First-principles data

Formula; Space group; Theory; Result
W3Pt; #194; r²SCAN; unit cell volume (8 atoms) 125.8 Å³
TiGa2F8; #12; PET-MAD-S 1.6 (machine-learned potential); unit cell volume (22 atoms) 293.0 Å³
half-Heusler MgPtSb; -; r²SCAN-L; unit cell volume (12 atoms) 251.8 Å³
Nb5MoC3B3; #156; PET-MAD-S 1.6 (machine-learned potential); unit cell volume (Z = 1) 139.8 Å³
Ga4Al2P3Sb3; #115; PBE; "unit cell volume 301.9 Å³; number of formula units Z 1"
KSrBi; #216; rSCAN; "unit cell volume 540.5 Å³; number of formula units Z 4"
RhVTe2; P21/m; r²SCAN+rVV10; "unit cell volume 167.3 Å³; number of atoms in the cell 8"
HfZrBr8; P2; r²SCAN+D3(BJ)-ATM; "unit cell volume 327.8 Å³; number of formula units Z 1; volume per atom 32.78 Å³"